First-principles data

Dy2OsB6 [No. 55], 189Os Mössbauer spectroscopy by r2SCAN -> Os isomer shift relative to a ¹⁸⁹Ir source 0.06 mm/s
MnAgIn2Se4 [No. 121], neutral Vac(In), 32-atom simulation cell by r2SCAN+rVV10 -> density of states within about 0.4 eV of the Fermi energy 0.137 states/eV per atom, spin polarization near the Fermi level -23.63 %, total spin moment m_s of the cell 19.48 μ_B, maximum local spin moment 4.393 μ_B
tetragonal SrTiO3, Na(i) migration, +1 charge state by RPA+ on HSE06's orbitals (remark: this method missed its lab check) -> E_mig for diffusion in three dimensions 0.99 eV
Na2ZnBr4 [Cmmm], +1% biaxial strain in the (001) plane by HSE06+BSE -> binding energy of the first direct exciton 0.921 eV, E_opt (first bright exciton) 3.765 eV, refractive index n at 589 nm with electron-hole interaction 1.977
In5Se8 [No. 216] by r2SCAN+rVV10 -> spin polarization ratio at the Fermi level -21 %
CaZnGe [P4/nmm] by MS2 -> density of states within about 0.2 eV of the Fermi energy 0.163 states/eV per atom
GaAlSi2Se2 [No. 164], temperature: 300 by r2SCAN+D4 -> lattice contribution to the c-axis thermal conductivity at 300 K from Boltzmann transport theory at the r2SCAN level 0.94 W m⁻¹ K⁻¹
WTa2Mo6 [No. 162] by MS1 -> calculated VBM–CBM gap 0.00 eV